Simulation summary

Mg3B2N4 in P2/c, No. 13 was studied in HSE06, where its computed bandgap energy equals 3.90 eV. CsIBr2 (cesium dibromoiodate(I)) in R-3m, No. 166 was studied in rev-vdW-DF2, where its theoretical density equals 4.50 g/cm^3 and its decomposition energy ΔE_d (compound minus competing phases) equals -40 meV atom⁻¹. When CsIBr2 (phase not stated) is measured, the density is 4.25 g/cm³ (orthorhombic). Within r2SCAN, Ca8Si17O36F12 in P2 is found to have a formation energy per atom of -3.33 eV/atom. Within r2SCAN, ordered Ta0.5Nb0.5 in Cmme, No. 67 is found to have a volume per atom of 18.0 Å³/atom. Within PBE+D3(BJ), trigonal tellurium (biaxially strained by +3.6% in the (0001) plane, cell otherwise fixed) (remark: doubtful: the gap is so narrow that the bands may be crossed or inverted) is found to have a computed bandgap energy of 0.13 eV. Experiment gives unstrained Te (P3121) a band gap of 0.32 eV (298 K). Within PBEsol, Ge(111) terminated with 2/3 Sb and 1/3 As under +0.7% strain (remark: counted from the hydrogen-terminated face) is found to have an induced surface stress of 0.368 N/m. YCmBr6 in R3, No. 146 was studied in r²SCAN+rVV10 (remark: the magnetic order is undecided), where its largest local moment equals 6.74 μ_B, its saturation magnetization equals 0.29 T and its E(lowest non-FM order) − E(FM) equals 0.0 meV per magnetic atom. Within PBEsol, t-hafnium dioxide is found to have a mean clamped-ion dielectric constant of 5.134, a directionally averaged long-wavelength refractive index of 2.266 and an extraordinary minus ordinary refractive index of -0.105. Experiment gives HfO2 (phase not stated) an electronic permittivity of 4 (refractive index squared) and a refractive index of 1.95 (infrared). KNbO2(OH)2 in Ama2, No. 40 was studied in r2SCAN, where its computed bandgap energy equals 3.15 eV. Al7InGa2As4Sb6 in Pm, No. 6 was studied in PET-MAD-S 1.6 (machine-learned potential), where its bulk elastic modulus equals 56 GPa. Within SCAN, NaBiF4 (sodium bismuth tetrafluoride) in R-3m, No. 166 is found to have a computed bandgap energy of 4.78 eV. double perovskite K2NaGaF6 was studied in r2SCAN, where its volume per atom equals 13.9 Å³/atom.